bcc Na by r²SCAN => unit-cell volume (2 atoms) 75.59 Å³